First-principles data

tetragonal LiGa₃ [P4₂/mnm]
functional: DFT-r2SCAN
width of the spectral range with hyperbolic behavior: 0.00 eV
C* value in CIELAB colour space: 1
CIE 1976 lightness (L*): 92
a*: 1
CIELAB b*: 1
minimum plasma energy over polarizations: 6.52 eV